Calculated properties

Er2O2Se in P-3m1, electrons by HSE06 => Seebeck coefficient at 300 K and a carrier concentration of 1e+18 cm⁻³ -500 uV/K, Seebeck coefficient at 300 K and a carrier concentration of 1e+19 cm⁻³ -306 uV/K, Seebeck coefficient at 300 K and a carrier concentration of 1e+20 cm⁻³ -134 uV/K, Seebeck coefficient at 300 K and a carrier concentration of 1e+21 cm⁻³ -36 uV/K
Ba2CaWO6 in C2/m, electrons by HSE06 with spin–orbit coupling => Seebeck coefficient at 300 K and a carrier concentration of 1e+18 cm⁻³ -590 uV/K, Seebeck coefficient at 300 K and a carrier concentration of 1e+19 cm⁻³ -393 uV/K, Seebeck coefficient at 300 K and a carrier concentration of 1e+20 cm⁻³ -206 uV/K, Seebeck coefficient at 300 K and a carrier concentration of 1e+21 cm⁻³ -70 uV/K
ordered Sr0.5Ca0.5O2 in No. 12, hole transport by HSE06 with spin–orbit coupling => Seebeck coefficient at 300 K and a carrier concentration of 1e+18 cm⁻³ 712 uV/K, Seebeck coefficient at 300 K and a carrier concentration of 1e+19 cm⁻³ 514 uV/K, Seebeck coefficient at 300 K and a carrier concentration of 1e+20 cm⁻³ 318 uV/K, Seebeck coefficient at 300 K and a carrier concentration of 1e+21 cm⁻³ 139 uV/K
orthorhombic OsB2 in No. 59, electron carriers by r²SCAN with spin–orbit coupling (remark: The undoped crystal's own electrons and holes change the coefficient by 10 μV/K or more up to 10²¹ per cm³ at 300 K, up to 10²¹ at 600 K and up to 10²¹ at 900 K, and the second set's often at heavier doping and lower temperature too. Those values hang on the overlap, and on giving electrons and holes the same relaxation time. r2SCAN can close a real gap. HSE06 gives these bands no gap) => Seebeck coefficient at 300 K and a carrier concentration of 1e+18 cm⁻³ -2 uV/K, Seebeck coefficient at 300 K and a carrier concentration of 1e+19 cm⁻³ -2 uV/K, Seebeck coefficient at 300 K and a carrier concentration of 1e+20 cm⁻³ -2 uV/K, Seebeck coefficient at 300 K and a carrier concentration of 1e+21 cm⁻³ -3 uV/K
ordered Ga1.75Al0.25O3 in No. 2, hole transport by r²SCAN with spin–orbit coupling => Seebeck coefficient at 300 K and a carrier concentration of 1e+18 cm⁻³ 723 uV/K, Seebeck coefficient at 300 K and a carrier concentration of 1e+19 cm⁻³ 525 uV/K, Seebeck coefficient at 300 K and a carrier concentration of 1e+20 cm⁻³ 328 uV/K, Seebeck coefficient at 300 K and a carrier concentration of 1e+21 cm⁻³ 145 uV/K
PbCdOCl2 in No. 14, hole transport by r²SCAN with spin–orbit coupling => Seebeck coefficient at 300 K and a carrier concentration of 1e+18 cm⁻³ 646 uV/K, Seebeck coefficient at 300 K and a carrier concentration of 1e+19 cm⁻³ 448 uV/K, Seebeck coefficient at 300 K and a carrier concentration of 1e+20 cm⁻³ 254 uV/K, Seebeck coefficient at 300 K and a carrier concentration of 1e+21 cm⁻³ 88 uV/K
CsAu2F7 in C2/c, holes by HSE06 with spin–orbit coupling (remark: The holes are so heavy that they may hop rather than move in bands, which the calculation assumes) => Seebeck coefficient at 300 K and a carrier concentration of 1e+18 cm⁻³ 706 uV/K, Seebeck coefficient at 300 K and a carrier concentration of 1e+19 cm⁻³ 508 uV/K, Seebeck coefficient at 300 K and a carrier concentration of 1e+20 cm⁻³ 311 uV/K, Seebeck coefficient at 300 K and a carrier concentration of 1e+21 cm⁻³ 125 uV/K
Sb2OTe2 in No. 12, hole transport by r²SCAN with spin–orbit coupling (remark: The undoped crystal's own electrons and holes change the coefficient by 10 μV/K or more up to 10¹⁹ per cm³ at 300 K, up to 10²⁰ at 600 K and up to 10²⁰ at 900 K, and the second set's often at heavier doping and lower temperature too. Those values, of which some even have their sign reversed, hang on the gap, and on giving electrons and holes the same relaxation time. r2SCAN usually makes a gap too narrow. HSE06 gives these bands a gap of 0.35 eV) => Seebeck coefficient at 300 K and a carrier concentration of 1e+18 cm⁻³ -1 uV/K, Seebeck coefficient at 300 K and a carrier concentration of 1e+19 cm⁻³ 342 uV/K, Seebeck coefficient at 300 K and a carrier concentration of 1e+20 cm⁻³ 200 uV/K, Seebeck coefficient at 300 K and a carrier concentration of 1e+21 cm⁻³ 45 uV/K
zinc-blende InP, hole transport by HSE06 with spin–orbit coupling => Seebeck coefficient at 300 K and a carrier concentration of 1e+18 cm⁻³ 498 uV/K, Seebeck coefficient at 300 K and a carrier concentration of 1e+19 cm⁻³ 304 uV/K, Seebeck coefficient at 300 K and a carrier concentration of 1e+20 cm⁻³ 142 uV/K, Seebeck coefficient at 300 K and a carrier concentration of 1e+21 cm⁻³ 44 uV/K
AlRhF6 in No. 148, electron carriers by HSE06 with spin–orbit coupling => Seebeck coefficient at 300 K and a carrier concentration of 1e+18 cm⁻³ -771 uV/K, Seebeck coefficient at 300 K and a carrier concentration of 1e+19 cm⁻³ -573 uV/K, Seebeck coefficient at 300 K and a carrier concentration of 1e+20 cm⁻³ -375 uV/K, Seebeck coefficient at 300 K and a carrier concentration of 1e+21 cm⁻³ -184 uV/K
r-BS in R-3m, holes by HSE06 with spin–orbit coupling => Seebeck coefficient at 300 K and a carrier concentration of 1e+18 cm⁻³ 479 uV/K, Seebeck coefficient at 300 K and a carrier concentration of 1e+19 cm⁻³ 283 uV/K, Seebeck coefficient at 300 K and a carrier concentration of 1e+20 cm⁻³ 110 uV/K, Seebeck coefficient at 300 K and a carrier concentration of 1e+21 cm⁻³ 25 uV/K
h-BN, hole transport by HSE06 with spin–orbit coupling => Seebeck coefficient at 300 K and a carrier concentration of 1e+18 cm⁻³ 706 uV/K, Seebeck coefficient at 300 K and a carrier concentration of 1e+19 cm⁻³ 507 uV/K, Seebeck coefficient at 300 K and a carrier concentration of 1e+20 cm⁻³ 309 uV/K, Seebeck coefficient at 300 K and a carrier concentration of 1e+21 cm⁻³ 114 uV/K
SrSn4Te5 in No. 71, electron carriers by HSE06 with spin–orbit coupling => Seebeck coefficient at 300 K and a carrier concentration of 1e+18 cm⁻³ -334 uV/K, Seebeck coefficient at 300 K and a carrier concentration of 1e+19 cm⁻³ -182 uV/K, Seebeck coefficient at 300 K and a carrier concentration of 1e+20 cm⁻³ -88 uV/K, Seebeck coefficient at 300 K and a carrier concentration of 1e+21 cm⁻³ -39 uV/K
Sb2Se3 in No. 12, electron carriers by HSE06 with spin–orbit coupling => Seebeck coefficient at 300 K and a carrier concentration of 1e+18 cm⁻³ -368 uV/K, Seebeck coefficient at 300 K and a carrier concentration of 1e+19 cm⁻³ -198 uV/K, Seebeck coefficient at 300 K and a carrier concentration of 1e+20 cm⁻³ -108 uV/K, Seebeck coefficient at 300 K and a carrier concentration of 1e+21 cm⁻³ -19 uV/K
Ag2GeS3 in No. 36, hole transport by HSE06 with spin–orbit coupling => Seebeck coefficient at 300 K and a carrier concentration of 1e+18 cm⁻³ 558 uV/K, Seebeck coefficient at 300 K and a carrier concentration of 1e+19 cm⁻³ 360 uV/K, Seebeck coefficient at 300 K and a carrier concentration of 1e+20 cm⁻³ 170 uV/K, Seebeck coefficient at 300 K and a carrier concentration of 1e+21 cm⁻³ 58 uV/K
KNa2BN2 in No. 139, electron carriers by r²SCAN with spin–orbit coupling => Seebeck coefficient at 300 K and a carrier concentration of 1e+18 cm⁻³ -390 uV/K, Seebeck coefficient at 300 K and a carrier concentration of 1e+19 cm⁻³ -200 uV/K, Seebeck coefficient at 300 K and a carrier concentration of 1e+20 cm⁻³ -62 uV/K